Task: estimate the r2SCAN with spin–orbit coupling result for Bi1 In2 Te4 in P4/nnc.
Answer: valence spin splitting 0.00 meV, valence spin splitting coefficient α 0.00 eV Å, conduction spin splitting 0.00 meV and conduction spin splitting coefficient α 0.00 eV Å

Task: estimate the r2SCAN with spin–orbit coupling result for Cl4 Na6 O1 in R-3c.
Answer: valence spin splitting 0.00 meV, valence spin splitting coefficient α 0.00 eV Å, conduction spin splitting 0.00 meV and conduction spin splitting coefficient α 0.00 eV Å

Q: What does r2SCAN with spin–orbit coupling give for Cs2 Np1 O6 Rb3 in C2/m?
A: The valence spin splitting is 0.00 meV, the valence spin splitting coefficient α is 0.00 eV Å, the conduction spin splitting is 0.00 meV and the conduction spin splitting coefficient α is 0.00 eV Å.

Q: What does r2SCAN with spin–orbit coupling give for Pb1 S4 Si1 Sr1 in P21/m?
A: The valence spin splitting is 0.00 meV, the valence spin splitting coefficient α is 0.00 eV Å, the conduction spin splitting is 0.00 meV and the conduction spin splitting coefficient α is 0.00 eV Å.